First-principles data

Calculations on Cs₃O₆RbSe₂ (space group No. 164) (partner: Ag(111), face: (1 1 0)) with r2SCAN+rVV10 yield a r2SCAN+rVV10 work of adhesion Wad with Ag(111) of 0.54 J m-2, a r2SCAN+rVV10 wetting ratio with Ag(111) of 0.23 and an interface energy with Ag(111) (r2SCAN+rVV10) of 1.05 J m-2.